Formula  Space group  System  Method  Remark  Result
AgGaTe0.75S1.25  I-42d  random alloy  DFT-HSE06  -  calculated band gap 1.45 eV
Zn2AuInTe4  Pc, No. 7  temperature: 300, bands: hse06, carriers: electrons, doping: 19  strained cells' stresses (r2SCAN+rVV10)  -  longitudinal modulus used as AMSET input 78 GPa
InGa3P3Sb  R3m  +1% biaxial strain in the (0001) plane  DFT (LDA)  -  cell volume per atom 23.3 Å3/atom
NiRhCu8  P2/m, No. 10  -  DFT-r2SCAN  -  cell volume per atom 11.6 Å3/atom
CaAuZnGa2  Imm2, No. 44  -  DFT-r2SCAN  -  ε2 at 3 eV excluding the intraband (Drude) term 12; ε2 at 5 eV excluding the intraband (Drude) term 5.9
Fdd2 PtF4(100) on P63/mmc GaS(0001)  -  -  r2SCAN+rVV10  -  work of separation W_sep 0.39 J/m²; shortest distance across the interface 2.77 Å
Si11C  Pmm2  neutral Si interstitial, 48-atom cell, Si-rich  MS1  doubtful: it includes the strain energy of another functional's geometry  ΔEf 1.70 eV
titanyl sulfate  Pnma, No. 62  -  derived from a search for surface states (r2SCAN)  -  fraction of the bulk semilocal band gap retained at the surface 90 %
TlAgCdS2  P2/c, No. 13  -  DFT-PBEsol  -  aggregate shear-wave velocity VS 1.115 km/s; Debye temperature ΘD from the average sound velocity 128.3 K
La4YSb5  I4/m, No. 87  -  r2SCAN+rVV10  -  ħω_p 1.19 eV; √⟨v_F²⟩ 4.63 ×10⁵ m/s; ρλ 165 ×10⁻¹⁶ Ω m²; lowest plasma frequency ωp 1.18 eV; ωp,max 1.20 eV; ρλ along the most favorable axis 164 ×10⁻¹⁶ Ω m²
Sn2MoO4  P4_2/m, No. 84  -  HSE06+D3  -  calculated band gap 1.19 eV
HfZrSnN  P-6m2, No. 187  -  DFT-r2SCAN  metallic, and in good metals electrons carry most of the heat  electron thermal conductivity ke at 300 K (WF law) 36 W m⁻¹ K⁻¹; B/G ratio 1.89; speed of sound (longitudinal) 5.15 km/s; sound velocity vT (shear mode) 2.87 km/s; mean sound velocity vm 3.20 km/s; Debye temperature TD 370 K; κ_min 0.92 W m⁻¹ K⁻¹
Sr3PbNiO6  R-3c, No. 167  -  r2SCAN+U  -  average on-site force constant of Sr 118 N/m; average on-site force constant of Pb 316 N/m; average on-site force constant of Ni 221 N/m; average on-site force constant of O 130 N/m
RbLi3Te2  C2/m  -  r2SCAN+rVV10 shifted to the HSE06 gap  -  direct absorption onset at α = 1 μm⁻¹ 3.34 eV; calculated blueshift of the absorption onset from the bandgap 0.13 eV; direct absorption onset at α = 10 μm⁻¹ 3.85 eV; direct absorption coefficient at 589 nm 0.00 per μm; limiting efficiency of a 0.5-micrometre-thick solar cell based on the direct absorption spectrum 1.9 %
FrPuO4  P4/mmm, No. 123  -  DFT-r2SCAN  -  calculated smallest direct gap 1.01 eV; calculated E_gap with SO coupling 0.38 eV
LiNbO3-type zinc metagermanate  R3c, No. 161  Zn vacancy defect  r2SCAN with HSE06 band edges  -  E(+2/+1) - E_VBM 0.53 eV; E_CBM - E(+2/+1) 3.14 eV; E(-1/-2) - E_VBM 1.23 eV; E_CBM - E(-1/-2) 2.45 eV
magnesium orthogermanate  Pnma, No. 62  Sb replacing Ge  r2SCAN with HSE06 band edges  -  no-phonon line energy for hole trapping by the defect in charge state 0 3.54 eV; lattice relaxation energy for hole capture by the 0 charge state 1.42 eV; average vibrational quantum for hole capture by a center of charge 0 64 meV; lower-bound Huang-Rhys factor for capture of a hole by the defect with charge 0 22.2; classical activation barrier to radiationless hole capture at a centre of charge 0 0.80 eV; luminescence band maximum for radiative capture of a hole by the defect with charge 0 2.13 eV
BaIrIn2  R3m  (11-20) surface, 4.7 Å film  DFT-HSE06  doubtful: it includes the strain energy of another functional's geometry  γ_surf 0.67 J/m²
Eu2H3I  P-3m1  -  DFT-HSE06  -  wavenumber of the lowest-lying optical phonon at the Brillouin zone centre (negative if imaginary) 67.77 cm⁻¹
wurtzite AlAs  P63mc  Ti on Al's site  r2SCAN with HSE06 band edges  -  luminescence band width at 300 K for capture of an electron by the defect with charge +1 0.22 eV
Ca2Pd4Si3  Cmce, No. 64  -  DFT-r2SCAN  -  width of the hyperbolic region 0.00 eV; mean imaginary part of the interband dielectric function from 800 to 2500 nm 36
ScSe2  C2/m  (201) surface, ending in Se over Se and Sc, from the bulk band edges  DFT-HSE06  -  surface ionisation energy 6.16 eV
SrMgBiH  P4/nmm, No. 129  -  DFT-r2SCAN  -  wavenumber of the lowest-lying optical phonon at the Brillouin zone centre (negative if imaginary) 66.66 cm⁻¹
Pd12Au3Ge  P4/mmm, No. 123  -  DFT-r2SCAN  -  ρλ figure of merit along the worst transport axis 10.6 ×10⁻¹⁶ Ω m²; transport spin polarization Pt 3 %